Calculated properties

r2SCAN+rVV10 predicts that BaGaAlTe4 in P4/nbm, No. 125 (at a temperature of 300 K) has a lattice thermal conductivity κL of 1.8 W m-1 K-1, a κL (isotopically pure) of 1.9 W m-1 K-1, a lattice thermal conductivity at a grain size of 100 nm of 1.2 W m-1 K-1, a phonon thermal diffusivity of 1.6 mm²/s, an isochoric heat capacity Cv of 1.14 MJ/(m³ K) and an anharmonic phonon linewidth as a percentage of phonon frequency (weighted by heat capacity) of 1.2.

r²SCAN gives BaLa2PdO5 in P4/mbm, No. 127 (at a temperature of 300 K) a κ_lat (a axis) of 2.6 W m-1 K-1, a b-direction phonon thermal conductivity kph of 2.6 W m-1 K-1 and a c-axis lattice thermal conductivity of 2.6 W m-1 K-1.

r2SCAN+U predicts that Ca2V3O8 in C2/m, No. 12 (at a temperature of 300 K) has a κ_lat (a axis) of 5.5 W m-1 K-1, a b-direction phonon thermal conductivity kph of 5.5 W m-1 K-1 and a c-axis lattice thermal conductivity of 6.2 W m-1 K-1.

r²SCAN gives Ag2MgF8 in P21/c (at 600 K) a κ_lat (a axis) of 1.6 W m-1 K-1, a b-direction phonon thermal conductivity kph of 0.66 W m-1 K-1 and a c-axis lattice thermal conductivity of 1.4 W m-1 K-1.